Calculated properties

Task: estimate the r²SCAN result for Dy3Co2Ge4 [C2/m].
Answer: ρ × λ (worst axis) 47.2 ×10⁻¹⁶ Ω m²

Task: estimate the r2SCAN + spin-orbit coupling result for holes in Sr6YAl(BO3)6 [R-3] (remark: The holes are so heavy that they may hop rather than move in bands, which the calculation assumes).
Answer: thermopower at 900 K for a doping level of 1e+18 cm⁻³ 869 μV K⁻¹, thermopower at 900 K for a doping level of 1e+19 cm⁻³ 670 μV K⁻¹, thermopower at 900 K for a doping level of 1e+20 cm⁻³ 472 μV K⁻¹ and thermopower at 900 K for a doping level of 1e+21 cm⁻³ 273 μV K⁻¹

Q: What does r²SCAN give for the (11-20) surface of alpha-Si3N4 [P31c] (remark: may be polar)?
A: The surface formation energy is 2.71 J m-2.
When Si3N4 (phase not stated) is measured, the mean surface energy is 1.8 J/m² (clean powder surface).

Q: What does r2SCAN + spin-orbit coupling give for ErNiBC [P4/nmm] (remark: The undoped crystal's own electrons and holes change the coefficient by 10 μV/K or more up to 10²¹ per cm³ at 300 K, up to 10²¹ at 600 K and up to 10²¹ at 900 K, and the second set's often at heavier doping and lower temperature too. Those values, of which some even have their sign reversed, hang on the overlap, and on giving electrons and holes the same relaxation time. r2SCAN can close a real gap)?
A: The undoped Seebeck coefficient at 300 K in the density-of-states scattering model is 9 μV K⁻¹, the undoped Seebeck coefficient at 600 K in the density-of-states scattering model is 18 μV K⁻¹ and the undoped Seebeck coefficient at 900 K in the density-of-states scattering model is 19 μV K⁻¹.